DFT results

| formula | space group | theory | remark | net magnetic moment per f.u. [Bohr magnetons] |
|---|---|---|---|---|
| trigonal Mo2Li5NaTe3Se4 | P312, #149 | r2SCAN+rVV10 | - | 0.00 |
| orthorhombic Zn7Mg40BaN32 | Imm2, #44 | r2SCANh | - | 0.00 |
| orthorhombic BiAgSbAs5P8 | Pnma, #62 | DFT (r2SCAN) | - | 0.00 |
| post-perovskite MgGeO3 | - | r2SCAN+rVV10 | - | 0.00 |
| NaCd4Sb3 | R-3m | DFT (r2SCAN) | - | 0.00 |
| monoclinic Sn3In2S7 | P2_1/m, #11 | hybrid DFT (HSE06) | - | 0.00 |
| Sc5Ga3 | P63/mcm | revPBE | - | 0.00 |
| orthorhombic GaNb4C2 | Cmcm, #63 | DFT (r2SCAN) | - | 0.00 |
| trigonal CrLi2I6O18 | P3, #143 | DFT (r2SCAN) | another spin order may be lower | 2.00 |
| Mn3Ga | P63/mmc | PBEsol+SOC | - | 3.10 |
| tetragonal Ru2LaRbO6 | P4/mmm, #123 | DFT (r2SCAN) | another spin order may be lower | 4.00 |
| tetragonal ZrHfSiS2 | P4/nmm, #129 | DFT (r2SCAN) | - | 0.00 |
| PtP2I2 | P21/c | r2SCAN+rVV10 | - | 0.00 |
| tetragonal Al3NiCo4 | P4mm, #99 | WC | another spin order may be lower | 4.79 |
| tetragonal Bi2AgO2I3 | I4/mmm, #139 | r2SCAN+rVV10 | - | 0.00 |
| monoclinic Cu2VO7P | Cm, #8 | r2SCAN+U | - | 0.00 |
| pseudobrookite-type TiGa2O5 | - | hybrid DFT (HSE06) | - | 0.00 |
| Ba3Be2ZnSi3 | P-62m | DFT (r2SCAN) | - | 0.00 |
| LiMn4N5 | I4/m | DFT (r2SCAN) | - | 0.00 |
| NaCu2Sn | R-3m | r2SCAN+rVV10 | - | 0.00 |
| monoclinic Ti3GaTl9O12 | Pm, #6 | DFT (r2SCAN) | - | 0.00 |
| Sr3Ti14N21 | P3 | DFT (r2SCAN) | - | 0.00 |
| RuNi5 | Amm2 | DFT-PBEsol | another spin order may be lower | 3.09 |
| rhombohedral In6AsO12 | R-3, #148 | DFT (r2SCAN) | - | 1.00 |